Calculations on orthorhombic SrAuInGa$_2$ in Imm2 with r2SCAN yield an avg. Bader charge (Sr) of 1.42 e, an avg. Bader charge (Au) of -1.22 e, an avg. Bader charge (In) of 0.16 e and an avg. Bader charge (Ga) of -0.18 e.

With r2SCAN, we obtain for copper magnesium oxide (CuMgO2) in No. 11 an E$_f$ of -1.80 eV per atom.